DFT results

Crystal & Theory & Tensile strain at the peak stress [%] & Ideal tensile strength along a cube axis [GPa] \\
\hline
NaCl-type NTh & DFT-r2SCAN & 16 & 19.9 \\